- Cr1 Mg1 O4 (space group Cmcm, #63): PET-OMAD-S (machine-learned potential) unit cell volume 290.8 Å³, number of formula units Z 4